First-principles data

ZnCs2O2 in No. 14 by r²SCAN => Pugh's ratio B/G 3.23, v_l 2.92 km s⁻¹, v_t 1.37 km s⁻¹, Debye velocity 1.54 km s⁻¹, θ_Debye 159 K, minimum phonon thermal conductivity 0.38 W m-1 K-1
Zr2B in No. 12 by r²SCAN (remark: metallic, and in good metals electrons carry most of the heat) => Pugh's ratio B/G 1.69, v_l 6.00 km s⁻¹, v_t 3.45 km s⁻¹, Debye velocity 3.83 km s⁻¹, θ_Debye 444 K, minimum phonon thermal conductivity 1.1 W m-1 K-1
TiBr2F in No. 71 by r2SCAN+U+rVV10 => Pugh's ratio B/G 1.48, v_l 3.79 km s⁻¹, v_t 2.26 km s⁻¹, Debye velocity 2.50 km s⁻¹, θ_Debye 261 K, minimum phonon thermal conductivity 0.57 W m-1 K-1
YZnAl in P63/mmc by r²SCAN (remark: metallic, and in good metals electrons carry most of the heat) => Pugh's ratio B/G 1.26, v_l 5.67 km s⁻¹, v_t 3.52 km s⁻¹, Debye velocity 3.88 km s⁻¹, θ_Debye 421 K, minimum phonon thermal conductivity 0.94 W m-1 K-1
Mg2CoSn in P63/mmc by r²SCAN (remark: metallic, and in good metals electrons carry most of the heat) => Pugh's ratio B/G 1.58, v_l 5.06 km s⁻¹, v_t 2.96 km s⁻¹, Debye velocity 3.29 km s⁻¹, θ_Debye 372 K, minimum phonon thermal conductivity 0.88 W m-1 K-1
platinum sesquisulfide (Pt2S3) in No. 166 by r2SCAN+rVV10 (remark: metallic, and in good metals electrons carry most of the heat) => Pugh's ratio B/G 1.53, v_l 3.51 km s⁻¹, v_t 2.08 km s⁻¹, Debye velocity 2.30 km s⁻¹, θ_Debye 261 K, minimum phonon thermal conductivity 0.62 W m-1 K-1
YBi3Ru4O14 in R-3m by r²SCAN => Pugh's ratio B/G 2.14, v_l 6.16 km s⁻¹, v_t 3.31 km s⁻¹, Debye velocity 3.69 km s⁻¹, θ_Debye 476 K, minimum phonon thermal conductivity 1.3 W m-1 K-1
MnTiSi in No. 189 by r²SCAN (remark: metallic, and in good metals electrons carry most of the heat) => Pugh's ratio B/G 1.40, v_l 6.91 km s⁻¹, v_t 4.18 km s⁻¹, Debye velocity 4.62 km s⁻¹, θ_Debye 568 K, minimum phonon thermal conductivity 1.4 W m-1 K-1
Cu2Pt3Sc2 in No. 12 by r²SCAN (remark: metallic, and in good metals electrons carry most of the heat) => Pugh's ratio B/G 5.19, v_l 3.83 km s⁻¹, v_t 1.50 km s⁻¹, Debye velocity 1.70 km s⁻¹, θ_Debye 201 K, minimum phonon thermal conductivity 0.60 W m-1 K-1
K2TeClF5 in No. 14 by r²SCAN => Pugh's ratio B/G 2.08, v_l 3.17 km s⁻¹, v_t 1.72 km s⁻¹, Debye velocity 1.92 km s⁻¹, θ_Debye 211 K, minimum phonon thermal conductivity 0.50 W m-1 K-1
RhCoCaP2 in No. 119 by r²SCAN (remark: metallic, and in good metals electrons carry most of the heat) => Pugh's ratio B/G 1.47, v_l 6.26 km s⁻¹, v_t 3.74 km s⁻¹, Debye velocity 4.14 km s⁻¹, θ_Debye 500 K, minimum phonon thermal conductivity 1.3 W m-1 K-1
InMg5Sc2 in No. 38 by r²SCAN (remark: metallic, and in good metals electrons carry most of the heat) => Pugh's ratio B/G 1.85, v_l 5.36 km s⁻¹, v_t 3.00 km s⁻¹, Debye velocity 3.34 km s⁻¹, θ_Debye 353 K, minimum phonon thermal conductivity 0.80 W m-1 K-1
PdMn3O8 in No. 166 by r2SCAN+U+rVV10 => Pugh's ratio B/G 1.55, v_l 5.36 km s⁻¹, v_t 3.15 km s⁻¹, Debye velocity 3.49 km s⁻¹, θ_Debye 472 K, minimum phonon thermal conductivity 1.3 W m-1 K-1
SnBaNa2Te4 in No. 121 by r2SCAN+rVV10 => Pugh's ratio B/G 3.29, v_l 2.68 km s⁻¹, v_t 1.25 km s⁻¹, Debye velocity 1.40 km s⁻¹, θ_Debye 130 K, minimum phonon thermal conductivity 0.28 W m-1 K-1
Al3Pt4Mn in No. 166 by r²SCAN (remark: metallic, and in good metals electrons carry most of the heat) => Pugh's ratio B/G 4.49, v_l 4.26 km s⁻¹, v_t 1.77 km s⁻¹, Debye velocity 2.00 km s⁻¹, θ_Debye 243 K, minimum phonon thermal conductivity 0.73 W m-1 K-1
Pt4Pd4Te in No. 139 by r²SCAN (remark: metallic, and in good metals electrons carry most of the heat) => Pugh's ratio B/G 4.30, v_l 4.12 km s⁻¹, v_t 1.73 km s⁻¹, Debye velocity 1.96 km s⁻¹, θ_Debye 233 K, minimum phonon thermal conductivity 0.67 W m-1 K-1
Au3CuLa3 in No. 44 by r²SCAN (remark: metallic, and in good metals electrons carry most of the heat) => Pugh's ratio B/G 5.19, v_l 2.98 km s⁻¹, v_t 1.16 km s⁻¹, Debye velocity 1.32 km s⁻¹, θ_Debye 133 K, minimum phonon thermal conductivity 0.34 W m-1 K-1
BaSrMnZn2As2O2 in I4mm by r²SCAN => Pugh's ratio B/G 1.63, v_l 4.65 km s⁻¹, v_t 2.70 km s⁻¹, Debye velocity 3.00 km s⁻¹, θ_Debye 337 K, minimum phonon thermal conductivity 0.80 W m-1 K-1
ZnAuMg2 in No. 11 by r²SCAN (remark: metallic, and in good metals electrons carry most of the heat) => Pugh's ratio B/G 2.02, v_l 3.89 km s⁻¹, v_t 2.12 km s⁻¹, Debye velocity 2.37 km s⁻¹, θ_Debye 269 K, minimum phonon thermal conductivity 0.66 W m-1 K-1
PdIr3Ca2Ge4 in No. 115 by r²SCAN (remark: metallic, and in good metals electrons carry most of the heat) => Pugh's ratio B/G 4.46, v_l 4.27 km s⁻¹, v_t 1.77 km s⁻¹, Debye velocity 2.01 km s⁻¹, θ_Debye 227 K, minimum phonon thermal conductivity 0.63 W m-1 K-1
Ga6Cu3Ca2 in No. 189 by r²SCAN (remark: metallic, and in good metals electrons carry most of the heat) => Pugh's ratio B/G 2.02, v_l 4.62 km s⁻¹, v_t 2.52 km s⁻¹, Debye velocity 2.81 km s⁻¹, θ_Debye 319 K, minimum phonon thermal conductivity 0.78 W m-1 K-1
PtY4S3 in No. 65 by r²SCAN (remark: metallic, and in good metals electrons carry most of the heat) => Pugh's ratio B/G 1.82, v_l 4.92 km s⁻¹, v_t 2.77 km s⁻¹, Debye velocity 3.08 km s⁻¹, θ_Debye 327 K, minimum phonon thermal conductivity 0.74 W m-1 K-1
NbV2Fe3 in P4/mmm by r²SCAN (remark: metallic, and in good metals electrons carry most of the heat) => Pugh's ratio B/G 1.69, v_l 5.57 km s⁻¹, v_t 3.20 km s⁻¹, Debye velocity 3.55 km s⁻¹, θ_Debye 447 K, minimum phonon thermal conductivity 1.2 W m-1 K-1
RuZnCa2O6 in No. 12 by r²SCAN => Pugh's ratio B/G 3.40, v_l 6.55 km s⁻¹, v_t 3.01 km s⁻¹, Debye velocity 3.39 km s⁻¹, θ_Debye 447 K, minimum phonon thermal conductivity 1.4 W m-1 K-1